First-principles data

tetragonal Ta4RuAu (space group P4/mmm) by PBEsol+DMFT => electronic heat capacity coefficient γ 15.912 mJ/(mol K²)